DFT results

Task: estimate the r2SCANh, of the electrons alone, at long wavelengths result for LiAlTiO₄ (Imma, No. 74).
Answer: optical birefringence 0.308 and optical index n 1.936

Q: What does r2SCANh, of the electrons alone, at long wavelengths give for AlN (Fm-3m)?
A: The optical birefringence is 0.000 and the optical index n is 2.155.
When AlN (P63mc) is measured, the refractive index is 2.15 (at 413.3 nm).

Task: estimate the HSE06, of the electrons alone, at long wavelengths result for SrZnTaN3 (Cc).
Answer: optical birefringence 0.096 and optical index n 2.287

Q: What does r2SCAN0, of the electrons alone, at long wavelengths give for K₃Sc(BO₃)₂ (Pnnm, No. 58)?
A: The optical birefringence is 0.074 and the optical index n is 1.635.

Q: What does HSE06, on the structure from r2SCAN+U, of the electrons alone, at long wavelengths give for brownmillerite Sr₂Fe₂O₅ (Ima2, No. 46)?
A: The optical birefringence is 0.072 and the optical index n is 2.089.

Task: estimate the r2SCANh, of the electrons alone, at long wavelengths result for Sr3Ta2O8 (R-3m).
Answer: optical birefringence 0.032 and optical index n 1.800

Task: estimate the HSEsol, of the electrons alone, at long wavelengths result for Ag₂ZnSnTe₂S₂ (Fmm2, No. 42).
Answer: optical birefringence 0.114 and optical index n 2.865

Task: estimate the r2SCANh, of the electrons alone, at long wavelengths result for ZrSnO₄ (Cmmm, No. 65).
Answer: optical birefringence 0.139 and optical index n 2.028

Task: estimate the HSE06, on the structure from r2SCAN, of the electrons alone, at long wavelengths result for perovskite CaCrO₃.
Answer: optical birefringence 0.140 and optical index n 2.542

Task: estimate the HSE06, on the structure from r2SCAN+U, of the electrons alone, at long wavelengths result for Co(VO)₂(PO₄)₂ (P2₁/c, No. 14).
Answer: optical birefringence 0.199 and optical index n 1.907

Task: estimate the r2SCAN, of the electrons alone, at long wavelengths result for ordered PtSe₀.₂₅S₀.₇₅ (P4̄m2, No. 115).
Answer: optical birefringence 0.780 and optical index n 3.631